DFT results

RPBE+D3 predicts that hcp Cd (remark: doubtful) has a density of states N(E) averaged over approximately E_F ± 0.2 eV of 0.294 states/eV per atom.

r2SCAN meta-GGA gives cubic ZrIr₃B in Pm-3m a mass density of 15.78 g/cm3, an E_coh per atom of 7.27 eV/atom and a DOS at the Fermi level of 0.07 per eV per atom.